| crystal | symmetry | theory | result |
|---|---|---|---|
| Zn2SeS | P-4m2 | r2SCAN meta-GGA | unit-cell volume 84.30 Å³; number of atoms in the cell 4 |
| BiSeBr | P63mc | PET-MAD-S 1.6+D3(BJ) (machine-learned potential) | unit-cell volume (6 atoms) 188.4 Å³; volume per atom 31.40 Å³ |
| Pt5GaP | P4/mmm | DFT (PBE) | unit-cell volume (7 atoms) 108.0 Å³ |
| ZnCu | Pmma | BLYP | unit-cell volume (4 atoms) 53.83 Å³ |
| CsTi3Bi5 | P6/mmm | r2SCAN+rVV10 | unit-cell volume 272.1 Å³; number of atoms in the cell 9 |
| HfMoAl | Imma | r2SCAN meta-GGA | unit-cell volume 210.2 Å³; number of formula units Z 4; volume per atom 17.52 Å³ |
| Fe2Co5 | C2/m | MEAM (force field) | unit-cell volume (Z = 2) 157.7 Å³ |
| Al4AsSb3 | P3m1 | r2SCAN meta-GGA | unit-cell volume 222.1 Å³; number of formula units Z 1 |
| In2B4PSb5 | Cm | r2SCAN meta-GGA | unit-cell volume (24 atoms) 523.9 Å³; volume per atom 21.83 Å³ |
| HfZr5 | Cmmm | r2SCAN meta-GGA | unit-cell volume (Z = 2) 277.9 Å³; volume per atom 23.16 Å³ |
| BaTi2SnO6 | P4/mmm | SevenNet-0 (machine-learned potential) | unit-cell volume 127.4 Å³; number of formula units Z 1 |
| ZnScGaO4 | R3m | r2SCAN+rVV10 | unit-cell volume (hexagonal axes) 234.8 Å³; number of formula units Z 3 |